{"formula": "hafnium germanate", "sg": "No. 125", "xc": "GGA-PBEsol", "remark": "doubtful", "volume of the unit cell [Å³]": 122.3, "number of formula units Z": 2, "volume per atom [Å³]": 10.20}
{"formula": "Na₂LaPaSe₄", "sg": "No. 10", "xc": "r2SCAN+rVV10", "unit-cell volume [Å³]": 215.8, "number of formula units Z": 1, "volume per atom [Å³]": 26.97}
{"formula": "HgZnSTe", "sg": "No. 160", "xc": "r²SCAN", "unit cell volume (hexagonal axes) [Å³]": 325.9, "number of atoms in the cell": 12}
{"formula": "InGaO₃", "sg": "No. 155", "xc": "DFT-LDA", "volume of the unit cell (hexagonal axes) [Å³]": 327.2, "number of formula units Z": 6}
{"formula": "molybdenum tetrachloride", "sg": "No. 65", "xc": "r2SCAN+rVV10", "unit cell volume (Z = 2) [Å³]": 241.0}
{"formula": "1T-lithium vanadium disulfide", "xc": "r²SCAN", "unit cell volume (Z = 1) [Å³]": 63.08, "volume per atom [Å³]": 15.77}
{"formula": "PbTeO3", "sg": "P21/m", "xc": "r2SCAN+rVV10", "conventional cell volume (Z = 2) [Å³]": 170.3}
{"formula": "cubic Laves phase SrPt₂", "xc": "GGA-PBEsol", "cell volume (Z = 8) [Å³]": 468.0}